## Ag₄HgGe₂S₇ (Cc, #9), germanium-on-mercury antisite, under the most favorable growth conditions for the defect
r2SCAN with HSE06 band edges results
remark: further charges may be stable
defect formation energy at mid-gap: 0.52 eV

## K6Si2O7 (P21/c), Si vacancy, in the growth that favours it most
r2SCAN with HSE06 band edges results
defect formation energy at mid-gap: 2.97 eV

## Hf3SnO8 (P2), N on O's site, site 2e at 0.23 0.92 0.33, in the growth that favours it most
r2SCAN with HSE06 band edges results
defect formation energy at mid-gap: 2.79 eV

## 2H-WSe2 (P63/mmc), interstitial N, in the growth that favours it most
r2SCAN+rVV10 with HSE06 band edges results
defect formation energy at mid-gap: 3.26 eV

## Hg2P2Se6 (C2/c), S on Se's site, site 8f at 0.12 0.42 0.12, in the growth that favours it most
r2SCAN+rVV10 with HSE06 band edges results
defect formation energy at mid-gap: 0.06 eV

## wurtzite boron phosphide, phosphorus self-interstitial, under the most favorable growth conditions for the defect
r2SCAN with HSE06 band edges results
defect formation energy at mid-gap: 7.52 eV

## Rb3Pr3P4S16 (P-1), interstitial Rb, in the growth that favours it most
r2SCAN+rVV10 with HSE06 band edges results
remark: further charges may be stable
defect formation energy at mid-gap: 0.53 eV